Calculated properties

Formula & Symmetry & Theory & Remark & Result \\
\hline
Ti5Mn4In & P4/mmm & r2SCAN & the magnetic order is undecided & highest magnetic moment on any atom 2.43 μ_B; spontaneous magnetization 0.167 T; unsigned degree of spin polarisation at E$_{F}$ 52 % \\
EuIr2Ge2 & I4/mmm & r2SCAN & the magnetic order is undecided & highest magnetic moment on any atom 6.74 μ_B; spontaneous magnetization 0.88 T; unsigned degree of spin polarisation at E$_{F}$ 46 %; energy gain of the FM state over the most stable alternative spin configuration 4 meV per magnetic atom \\
Si1 Ti3 & P4$_{2}$/n, No. 86 & r2SCAN & - & highest magnetic moment on any atom 0.60 μ_B; spontaneous magnetization 0.00 T; unsigned degree of spin polarisation at E$_{F}$ 0.00 %; energy gain of the FM state over the most stable alternative spin configuration -19 meV per magnetic atom \\
Cr1 Fe2 N5 W2 & R3m, No. 160 & r2SCAN & - & highest magnetic moment on any atom 3.42 μ_B; spontaneous magnetization 0.36 T; energy gain of the FM state over the most stable alternative spin configuration -27 meV per magnetic atom \\
Ca2MnF6 & I4/mmm & r2SCAN+U & - & highest magnetic moment on any atom 4.44 μ_B; spontaneous magnetization 0.00 T; energy gain of the FM state over the most stable alternative spin configuration -5 meV per magnetic atom \\
Co1 O7 Se1 W1 & Pmmn, No. 59 & r2SCAN+U+rVV10 & - & highest magnetic moment on any atom 2.58 μ_B; spontaneous magnetization 0.00 T; energy gain of the FM state over the most stable alternative spin configuration -6 meV per magnetic atom \\
Ca2Fe2TaN5 & Pbam & r2SCAN & - & highest magnetic moment on any atom 3.11 μ_B; spontaneous magnetization 0.00 T; energy gain of the FM state over the most stable alternative spin configuration -564 meV per magnetic atom \\
Cs1 Fe1 O4 Si1 & F-43m, No. 216 & r2SCAN+U & - & highest magnetic moment on any atom 3.80 μ_B; spontaneous magnetization 0.00 T; energy gain of the FM state over the most stable alternative spin configuration -19 meV per magnetic atom \\